First-principles data

Ti6Cd2Cu (Fmmm) by r2SCAN+SOC => volume of the conventional unit cell (Z = 4) 617.2 Å³
CoGe3 (Cmce, no. 64) by r²SCAN => conventional cell volume 496.0 Å³, number of formula units Z 8